Computed values

Within vdW-DF3-opt2, 1T-niobium ditelluride is found to have a net magnetization of 0.00 Bohr magnetons per atom.